First-principles data

Calculations on MnO2Rb (space group Cmcm) with r2SCAN+U+rVV10 yield a ρ_calc of 5.13 g/cm³ and a decomposition energy (negative if stable) of 72 meV atom⁻¹.
With PBE+U, we obtain for Ni2O4Pt (space group Cmmm) a ρ_calc of 7.75 g/cm³.